Within EAM (force field), Co3NiCu2 (P4mm) (+1% biaxial strain in the (001) plane, other dimensions held) is found to have an E(ε) − E(0) of 2.236 meV per atom and an average in-plane stress (tensile positive) of 3.090 GPa. Within PET-OMAD-S+D3(BJ) (machine-learned potential), cubic GaAl3N4 (P-43m) ((111) in-plane biaxial strain of +1.5%) is found to have an E(ε) − E(0) of 6.675 meV per atom and an average in-plane stress (tensile positive) of 6.602 GPa. Within rVV10, trigonal HgGeS (P3m1) (+2.4% biaxial strain parallel to (0001), zero out-of-plane strain) is found to have an E(ε) − E(0) of 5.885 meV per atom and an average in-plane stress (tensile positive) of 1.396 GPa. cubic AlN (Fm-3m) (-0.8% axial strain in the [111] direction) was studied in MEAM (force field), where its E(ε) − E(0) equals 1.059 meV per atom and its axial stress under uniaxial loading (tensile positive) equals -4.969 GPa. Within r²SCAN, GaAlPAs (R3m) (-2% uniaxial strain along [0001]) is found to have an E(ε) − E(0) of 4.272 meV per atom and an axial stress under uniaxial loading (tensile positive) of -3.159 GPa. monoclinic CdZn2HgSeTe3 (Cm) ((001) in-plane biaxial strain of -1%) was studied in r2SCAN+D3(BJ), where its E(ε) − E(0) equals 0.996 meV per atom and its average in-plane stress (tensile positive) equals -0.540 GPa. Within BEEF-vdW, trigonal BaHfV2O8 (P-3m1) (+2% biaxial strain parallel to (10-10), zero out-of-plane strain) is found to have an E(ε) − E(0) of 4.987 meV per atom and an average in-plane stress (tensile positive) of 2.506 GPa. Within GFN1-xTB (tight binding), rhombohedral Pb7Se3Te4 (R-3m) (+1.6% axial strain along [0001] at fixed cross-section) is found to have an E(ε) − E(0) of 2.664 meV per atom and an axial stress under uniaxial loading (tensile positive) of 1.873 GPa. Within GGA-PBEsol, Ag4Ge2S4TeSe (Cm) (+2% biaxial strain in the (001) plane) is found to have an E(ε) − E(0) of 4.570 meV per atom and an average in-plane stress (tensile positive) of 1.653 GPa. Within HISS, orthorhombic CoB (Pnma) ((001) in-plane biaxial strain of -0.8%) is found to have an E(ε) − E(0) of 1.782 meV per atom and an average in-plane stress (tensile positive) of -4.990 GPa. monoclinic In3GaP3Sb (Cm) (+1.5% axial strain in the [010] direction) was studied in GGA-PBEsol, where its E(ε) − E(0) equals 1.409 meV per atom and its axial stress under uniaxial loading (tensile positive) equals 1.176 GPa. Al3AsSb2 (I-4m2) (-3% uniaxial strain along [001]) was studied in PBEsol+D3(BJ), where its E(ε) − E(0) equals 3.960 meV per atom and its axial stress under uniaxial loading (tensile positive) equals -1.544 GPa. rhombohedral K3ScCl6 (R-3) (+2.4% axial strain in the [0001] direction) was studied in DFT-LDA, where its E(ε) − E(0) equals 0.623 meV per atom and its axial stress under uniaxial loading (tensile positive) equals 0.378 GPa. Within DFT-LDA, ZrSn2S3Se3 (P3m1) (-0.75% uniaxial strain along [11-20]) is found to have an E(ε) − E(0) of 0.484 meV per atom and an axial stress under uniaxial loading (tensile positive) of -0.866 GPa. Within rev-vdW-DF2, 2H-MoTe2 (+2% axial strain in the [11-20] direction) is found to have an E(ε) − E(0) of 3.307 meV per atom and an axial stress under uniaxial loading (tensile positive) of 2.058 GPa. Within r²SCAN, tetragonal scheelite BiVO4 ((001) in-plane biaxial strain of -1%) is found to have an E(ε) − E(0) of 1.872 meV per atom and an average in-plane stress (tensile positive) of -2.389 GPa. Within r2SCAN+SOC, monoclinic AgCuGa2Te3S (Cm) ((001) in-plane biaxial strain of +3%) is found to have an E(ε) − E(0) of 8.783 meV per atom and an average in-plane stress (tensile positive) of 1.718 GPa. rhombohedral AlBNAs (R3m) ((11-20) in-plane biaxial strain of -3%) was studied in MS2, where its E(ε) − E(0) equals 28.77 meV per atom and its average in-plane stress (tensile positive) equals -12.83 GPa. monoclinic In5Br4I (C2/m) (sheared by +3.6% between the [001] and [010] axes) was studied in WC, where its E(ε) − E(0) equals 2.175 meV per atom and its shear stress component equals 0.550 GPa. Within GFN1-xTB (tight binding), InGaN2 (R-3m) (+1.6% biaxial strain in the (10-10) plane) is found to have an E(ε) − E(0) of 4.079 meV per atom and an average in-plane stress (tensile positive) of 3.183 GPa. Within MACE-MPA-0 (machine-learned potential), tetragonal W2SO5 (P4mm) ((110) in-plane biaxial strain of +0.5%) (remark: doubtful: it relaxed to a cell whose proportions differ from the given one's by over 8%) is found to have an E(ε) − E(0) of -1.402 meV per atom and an average in-plane stress (tensile positive) of 0.680 GPa. orthorhombic Si3C (Imm2) ((001) in-plane biaxial strain of -3%) was studied in CHGNet 0.3.0 (machine-learned potential), where its E(ε) − E(0) equals 11.31 meV per atom and its average in-plane stress (tensile positive) equals -4.792 GPa. wollastonite-type CaGeO3 ((001) in-plane biaxial strain of +0.8%) was studied in GGA-PBEsol, where its E(ε) − E(0) equals 0.756 meV per atom and its average in-plane stress (tensile positive) equals 1.290 GPa. rhombohedral CuInSn2O6 (R3) (+1% axial strain in the [11-20] direction) was studied in vdW-DF-cx, where its E(ε) − E(0) equals 0.689 meV per atom and its axial stress under uniaxial loading (tensile positive) equals 1.695 GPa. tetragonal KHBr2 (I4/mcm) (sheared by +1.5% between the [001] and [100] axes) was studied in MACE-MPA-0 (machine-learned potential), where its E(ε) − E(0) equals 0.093 meV per atom and its shear stress component equals 0.068 GPa. monoclinic HfTi2Zn2Al2 (C2/m) (+2.25% biaxial strain parallel to (001), zero out-of-plane strain) was studied in r²SCAN, where its E(ε) − E(0) equals 13.38 meV per atom and its average in-plane stress (tensile positive) equals 5.599 GPa. Within PET-OMat-S (machine-learned potential), orthorhombic Nb3SnC (Cmcm) ((100) in-plane biaxial strain of +1%) is found to have an E(ε) − E(0) of 2.779 meV per atom and an average in-plane stress (tensile positive) of 2.491 GPa. cubic Mg6Si2NF (Fm-3m) ((111) in-plane biaxial strain of +0.8%) was studied in B3LYP, where its E(ε) − E(0) equals 0.850 meV per atom and its average in-plane stress (tensile positive) equals 1.154 GPa. Within r2SCAN+D3(BJ), cubic CaF2 (Fm-3m) ((110) in-plane biaxial strain of +2%) is found to have an E(ε) − E(0) of 4.999 meV per atom and an average in-plane stress (tensile positive) of 2.937 GPa. Ir7Pt (Fmm2) (-1.5% uniaxial strain along [001]) was studied in PET-OMAD-S (machine-learned potential), where its E(ε) − E(0) equals 5.383 meV per atom and its axial stress under uniaxial loading (tensile positive) equals -8.404 GPa. Within PET-OMAD-S (machine-learned potential), monoclinic Ti4Si3Ge (P2/m) (+4.5% axial strain along [100] at fixed cross-section) is found to have an E(ε) − E(0) of 8.866 meV per atom and an axial stress under uniaxial loading (tensile positive) of 4.554 GPa. gamma-Mg2SiO4 ((110) in-plane biaxial strain of +1%) was studied in SCAN+rVV10, where its E(ε) − E(0) equals 2.317 meV per atom and its average in-plane stress (tensile positive) equals 4.253 GPa.